At the r²SCAN+rVV10 level, EuTe2 (#129) shows an energy above competing phases of -26 meV/atom and a states at Fermi level of 0.99 per eV per atom. At the DFT (r2SCAN) level, CdTl2F4 (#12) shows an energy above competing phases of 39 meV/atom. At the DFT (r2SCAN) level, TiLu2O5 (#12) shows an energy above competing phases of 20 meV/atom. According to DFT (r2SCAN), Pd6As2Se11 (#1) has an energy above competing phases of 40 meV/atom.